At the rMS-RPBEl level, PtRhMnMg [F-43m] shows a unit cell volume of 235.7 Å³ and a number of formula units Z of 4.
According to r²SCAN, TiHfCa<sub>2</sub>O<sub>6</sub> [I4/m] has a unit cell volume (20 atoms) of 240.6 Å³ and a volume per atom of 12.03 Å³.
According to r2SCAN+rVV10, rhombohedral CsNaBa2Cl6 [R3, rhombohedral] has a unit-cell volume (hexagonal axes) of 1073 Å³ and a number of atoms in the cell of 30.
According to PET-OMAD-S (machine-learned potential), AuAgO [Cmme] has a volume of the conventional unit cell of 204.9 Å³ and a number of atoms in the cell of 12.
According to PET-MAD-S 1.6 (machine-learned potential), cubic TaC has a cell volume (8 atoms) of 88.81 Å³.
According to PET-MAD-S 1.6 (machine-learned potential), Mg<sub>3</sub>Sb<sub>2</sub> [C2/m] has a unit cell volume of 261.0 Å³ and a number of formula units Z of 2.
According to GGA-PBEsol, W2NiCuAl4 [P4/mmm] has a cell volume of 110.8 Å³, a number of formula units Z of 1 and a volume per atom of 13.85 Å³.
At the MACE-MPA-0 (machine-learned potential) level, Au<sub>4</sub>Pd<sub>4</sub>Cr [I4/mmm] (remark: not the ground state) shows a unit cell volume (Z = 2) of 297.6 Å³ and a volume per atom of 16.53 Å³.